| Compound | Symmetry | System | Theory | Remark | ΔEf [eV] |
|---|---|---|---|---|---|
| ordered Ta0.5Nb0.5CuAl | Amm2 | neutral Cu monovacancy (site 3 of 3), 36-atom cell, from the pure elements | DFT (PBEsol) | - | 1.90 |
| CuInHf2O6 | R3 | neutral native Hf interstitial, 70-atom cell, from the pure elements | r2SCAN+D3(BJ) | doubtful | 0.72 |
| Ru2GeSn | P4/mmm | neutral Ru vacancy, 32-atom cell, from the pure elements | DFT (r2SCAN) | - | 0.80 |
| InGa4AlSb6 | Pm | neutral Ga monovacancy (site 2 of 4), 24-atom cell, from the pure elements | DFT (LDA) | doubtful: it includes the strain energy of another functional's geometry | 2.21 |
| Fr2NaInBr6 | Fm-3m | neutral native Fr interstitial, 30-atom cell, from the pure elements | hybrid DFT (HSE06) | doubtful: it includes the strain energy of another functional's geometry | 1.48 |
| InGa2B2Sb5 | Cm | neutral Ga vacancy (site 2 of 2), 30-atom cell, from the pure elements | DFT (PBEsol) | - | 0.90 |
| HfPtTe4 | P-3m1 | neutral Hf on the Te site (next to 3 Hf), 24-atom cell, from the pure elements | MACE-MPA-0 (machine-learned potential) | doubtful: it includes the strain energy of another functional's geometry | 3.44 |
| ilmenite-type TiSnO3 | R-3 | neutral O monovacancy, O-rich | r2SCAN+rVV10 | - | 5.25 |
| Sr4Zr4O11 | P1 | neutral Zr monovacancy (site 3 of 4), 38-atom cell, from the pure elements | r2SCAN+D3(BJ) | doubtful: it includes the strain energy of another functional's geometry | 1.88 |
| Nb2AlC MAX phase | P63/mmc | neutral C monovacancy, C-rich | DFT (r2SCAN) | - | 2.47 |
| V4Al23 | P63/mmc | neutral Al monovacancy, site 12k at 0.21 0.42 0.53, Al-rich | DFT (r2SCAN) | - | 0.68 |
| CaMg14Zr | P4/mmm | neutral O at an interstitial site, 32-atom cell, from the pure elements | DFT (PBEsol) | - | -4.42 |
| ordered GeSe0.75S0.25 | Pmn21 | neutral S monovacancy, S-rich | DFT (r2SCAN) | Another defect let the crystal relax to a form that is 28 meV per atom lower, so the crystal is unstable at 0 K, and these numbers are for the undistorted form | 2.35 |
| CsVN2 | Fd-3m | neutral native Cs interstitial, 32-atom cell, from the pure elements | MACE-MPA-0 (machine-learned potential) | - | 5.07 |
| Cs2WClBr5 | I4mm | neutral W on the Br site (site 1 of 2), 36-atom cell, from the pure elements | DFT (r2SCAN) | - | 6.68 |
| Sr2OsO6 | P-3 | neutral O interstitial, 27-atom cell, from the pure elements | hybrid DFT (HSE06) | doubtful: it includes the strain energy of another functional's geometry | 1.43 |
| Sc3TaNb2C6 | C2/m | neutral Nb-on-Sc antisite (site 2 of 2), 36-atom cell, from the pure elements | hybrid DFT (HSE06) | doubtful: it includes the strain energy of another functional's geometry | -0.36 |
| ordered Mg0.5Zn0.5Te0.5Se0.5 | R3m | neutral Zn monovacancy, Zn-rich | r2SCAN+rVV10 | - | 3.04 |
| Ca2Pt4ZnSn3 | P-4m2 | neutral native Zn interstitial, 30-atom cell, from the pure elements | optB88-vdW | doubtful: it includes the strain energy of another functional's geometry | 1.17 |
| Ti4AuAg | P4/mmm | neutral Au vacancy, 24-atom cell, from the pure elements | TM | doubtful: it includes the strain energy of another functional's geometry | 2.42 |
| ordered MgIn4.5Ga0.5 | P4/mmm | neutral In monovacancy (site 3 of 4), 24-atom cell, from the pure elements | MACE-MPA-0 (machine-learned potential) | - | 0.39 |
| YGe3 | Cmcm | neutral Y monovacancy, Y-rich | DFT (r2SCAN) | - | 4.28 |
| H2MnAsO5 | C2/c | neutral As on the Mn site, 36-atom cell, from the pure elements | DFT (r2SCAN) | not the ground state | 4.04 |
| K3WO3F3 | R3 | neutral O monovacancy, 30-atom cell, from the pure elements | DFT (r2SCAN) | - | 5.48 |
| Au5Ag4Zn4 | P-1 | neutral Ag on the Au site (next to 3 Ag, 4 Au and 5 Zn), 26-atom cell, from the pure elements | DFT (PBEsol) | - | 0.21 |
| NbCrN | P4/nmm | neutral N-on-Cr antisite, 24-atom cell, from the pure elements | MACE-MPA-0 (machine-learned potential) | - | 1.47 |
| SrPt3Si2 | P63/mmc | neutral O at an interstitial site, 36-atom cell, from the pure elements | r2SCAN+rVV10 | doubtful: it includes the strain energy of another functional's geometry | -3.52 |
| CaY2In9 | P4/mmm | neutral In monovacancy (site 2 of 4), 24-atom cell, from the pure elements | hybrid DFT (HSE06) | doubtful: it includes the strain energy of another functional's geometry | 1.16 |
| As2OS2 | P1 | neutral As monovacancy (site 4 of 4), 30-atom cell, from the pure elements | r2SCAN+D3(BJ) | - | 1.61 |
| Ga4Al2BP7 | R3m | neutral B on the P site (site 1 of 7), 56-atom cell, from the pure elements | r2SCAN+D4 | doubtful | 2.73 |
| Co5B2P | I4/mcm | neutral Co monovacancy, site 4c at 0 0 0, Co-rich | DFT (r2SCAN) | - | 0.22 |
| Sc3Ir2In3 | P-62m | neutral In vacancy, 24-atom cell, from the pure elements | MS-PBEl | doubtful: it includes the strain energy of another functional's geometry | 1.92 |